- lead cadmium zinc selenide (Pb2CdZnSe4) (P3m1): HSE06 hybrid DFT volume 31.9 Å^3/atom
- CsTl2SbCl6 (R3): r2SCAN+rVV10 shifted to the HSE06 gap long-wavelength refractive index 1.93, electronic contribution to the dielectric constant 3.73, RI at 589 nm 2.00, long-wavelength birefringence 0.054, birefringence at 589 nm 0.063, ν_d 19
- LaInOSe2 (P4/nmm): r2SCAN with spin–orbit coupling (remark: The undoped crystal's own electrons and holes change the coefficient by 10 μV/K or more up to 10¹⁸ per cm³ at 900 K, and the second set's often at heavier doping and lower temperature too. Those values hang on the gap, and on giving electrons and holes the same relaxation time. r2SCAN usually makes a gap too narrow. HSE06 gives these bands a gap of 1.59 eV) undoped Seebeck coefficient at 900 K in the density-of-states scattering model -98 μV K⁻¹
- ZnCrRhO4 (Imma): r2SCAN+U highest lattice vibrational frequency 677 1/cm, frequency of the highest longitudinal optical (LO) mode at the Γ point 655 1/cm, first moment of the normalized phonon density of states 394 1/cm, Debye temperature from the mean lattice vibrational frequency 756 K, largest phonon band gap 22 1/cm, zero-point energy (ZPE) 73.3 meV/atom
- Ti2CrGa intermetallic (P4/mmm): r2SCAN meta-GGA real part ε_1 of the complex permittivity for 633 nm light 14, imaginary part of the dielectric function at 633 nm 22
- TlGeVBr6 (P312): HSE06 hybrid DFT theoretical bandgap 1.53 eV
- Rb3Y3Se4S2 (Cmcm): HSE06 hybrid DFT theoretical smallest direct band-gap energy E_g,dir 3.27 eV, bandgap calculated with spin–orbit coupling (SOC) 2.88 eV
- Ge36S64 glass: r2SCAN+rVV10 (remark: a learned potential made the glass) vibrational specific heat (harmonic, T = 500 K) 0.510 kJ/(kg K), vibrational specific heat (harmonic, T = 600 K) 0.518 kJ/(kg K)